formula	symmetry	system	measured	theory	result
PtKRbC2	P3m1, No. 156	-	-	GW (G0W0 from r2SCAN)	computed energy band gap 1.80 eV
NaGdMgWO6	P21	at 600 K	-	r2SCAN meta-GGA	phonon thermal conductivity in the a direction inside one 100 nm grain 1.9 W m⁻¹ K⁻¹; single-grain lattice thermal conductivity κ_l (b axis, 100 nm grain) 2.0 W m⁻¹ K⁻¹; single-grain lattice thermal conductivity κ_l (c axis, 100 nm grain) 1.7 W m⁻¹ K⁻¹
LaScPd2SnTe	P-4m2	-	-	DFT (PBEsol)	computed energy band gap 0.00 eV
theta-Al2O3	-	temperature: 300, grain: 20	Al2O3 (corundum, R-3c): thermal conductivity 0.3 W/(cm K) (in the basal plane, 298 K)	r2SCAN meta-GGA	max. principal κ_L (300 K, BTE, r2SCAN) 49.64 W m⁻¹ K⁻¹; average lattice thermal conductivity κ_L at 300 K without isotope scattering (Boltzmann transport equation, r2SCAN) 37.92 W m⁻¹ K⁻¹; 4-phonon to total scattering rate ratio for heat-carrying modes (phonon BTE, r2SCAN, 300 K) 3.3 %; MFP below which phonons contribute 50% of κ_lat at 300 K (r²SCAN, BTE) 51.7 nm; BTE-calculated LTC along the a axis at 300 K using r2SCAN 28.26 W m⁻¹ K⁻¹; κ_lat,b (300 K, BTE, r2SCAN) 49.64 W m⁻¹ K⁻¹
Cu2Al2TeS3	C2	Te vacancy, in the growth that favours it most	-	r2SCAN with HSE06 band edges	E_form at the VBM (q = +2) 0.89 eV; E_form at the VBM (q = +1) 2.26 eV; E_form at the VBM (q = 0) 2.47 eV; E_form at the VBM (q = -1) 4.17 eV; E_form at the VBM (q = -2) 6.22 eV; E_form at the VBM (q = -3) 9.30 eV
MnCdI4	C2/m, No. 12	-	-	HSE06 hybrid DFT	computed minimum vertical gap between the valence and conduction bands 3.18 eV; computed E_g (with SOC) 2.75 eV
Y2InSi2	P4/mbm	-	-	r2SCAN meta-GGA	Drude plasma energy ħΩ_p 3.68 eV; square root of the mean-square Fermi velocity 6.15 ×10⁵ m/s; resistivity–mean free path product (ρλ) 23.1 ×10⁻¹⁶ Ω m²; minimum plasma frequency 3.60 eV; plasma frequency along the direction where it is highest 3.71 eV; electrical resistivity times electron mean free path (ρ·λ) for transport along the best axis 21.7 ×10⁻¹⁶ Ω m²
24R-SiC	R3m	at 600 K	-	r2SCAN meta-GGA	frequency ω at which the normalized cumulative κ_L of 100 nm grains reaches 50% 295 1/cm; frequency ω at which the normalized cumulative κ_L of 100 nm grains reaches 90% 473 1/cm
Nb2As	I4/mmm, No. 139	-	-	HISS	average volume per atom 16.8 Å³/atom
HoV6Sn6	P6/mmm	(10-10) surface, ending in 2 Sn over 4 V	-	r2SCAN meta-GGA	electron work function 4.26 eV
BaCoNb2O8	P-1	-	-	r2SCAN+U	average volume per atom 14.7 Å³/atom
C40 VSi2	P6222	+0.5% biaxial strain in the (11-20) plane	-	r2SCAN meta-GGA	out-of-plane strain ε_⊥ for the (11-20) orientation -0.167 %
Nb2Te3O11	P21212	-	-	r2SCAN meta-GGA	percent change in lattice parameter a per 1% change in volume 0.41; relative change in lattice constant b (%) for a volume expansion of 1% 0.13; per cent change in c-axis length for a unit-cell volume change of 1 per cent 0.45
Os3V2Si2	R3m, No. 160	-	-	r2SCAN meta-GGA	interband threshold energy E_ib 0.61 eV; solar absorptance of an opaque sample 45 %; visible light transmittance of a 10 nm film 12 %; spectral extent of optical hyperbolicity 0.00 eV; average interband ε₂ between 800 and 2500 nm 10
SnBaSeS	P6_3mc, No. 186	-	-	r2SCAN+rVV10	energy above the convex hull 147 meV per atom; E_coh 4.22 eV atom⁻¹; crystal density 4.61 g/cc; formation energy E_f calculated with spin–orbit coupling (SOC) -1.347 eV atom⁻¹
C20H10O4	P-1, No. 2	-	-	HSE06 hybrid DFT	computed energy band gap 2.66 eV
CdAg2P8	P2_1/c, No. 14	temperature: 300	-	r2SCAN+rVV10	max. principal κ_L (300 K, BTE, r2SCAN) 1.20 W m⁻¹ K⁻¹; average lattice thermal conductivity κ_L at 300 K without isotope scattering (Boltzmann transport equation, r2SCAN) 0.94 W m⁻¹ K⁻¹; 4-phonon to total scattering rate ratio for heat-carrying modes (phonon BTE, r2SCAN, 300 K) 18.4 %; MFP below which phonons contribute 50% of κ_lat at 300 K (r²SCAN, BTE) 10.3 nm; BTE-calculated LTC along the a axis at 300 K using r2SCAN 0.77 W m⁻¹ K⁻¹; κ_lat,b (300 K, BTE, r2SCAN) 0.91 W m⁻¹ K⁻¹
Pt2MgB	P6_222, No. 180	-	-	r2SCAN meta-GGA	D(E_F) 0.38 per eV per atom
PuCs3Br7	Cm, No. 8	-	-	HSE06 hybrid DFT	computed minimum vertical gap between the valence and conduction bands 1.81 eV
Ta2Ge	I4/mmm, No. 139	-	-	DFT (PBEsol)	E_f -0.20 eV atom⁻¹
TiNiTe2	P3m1, No. 156	-	-	r2SCAN+rVV10	crystal density 6.88 g/cc; E_coh 4.23 eV atom⁻¹; total density of states (TDOS) at E_F 0.188 per eV per atom
Co2K3H9	P6_3/mmc, No. 194	-	-	r2SCAN meta-GGA	principal EFG component V_zz at the Co site 0.137 ×10²¹ V/m²; EFG asymmetry parameter η at the Co site 0.00; magnitude of C_Q(Co) 1.40 MHz; Co NQR frequency ν_NQR (highest line) 0.299 MHz
CoFe2MnP2	Pmc2_1, No. 26	-	-	r2SCAN+SOC	orbital moment per Co atom (M ∥ a) -0.002 μ_B; orbital moment μ_L of Co for spins parallel to the c axis -0.004 μ_B
AgSbSe2	Pnma, No. 62	-	-	r2SCAN+rVV10	first-neighbor distance r(Sb–Se) 2.59 angstrom; first-neighbor distance r(Ag–Se) 2.62 angstrom